crystal  space group  system  theory  remark  min. optical phonon freq. at Γ (imag. as negative) [cm⁻¹]
CoAl7  Fm-3m  cell parameters taken from CoPd7  HSE  doubtful  125.7
HgZn3S4  Cm  at p = 1.5 GPa  GGA-PBEsol  -  29.70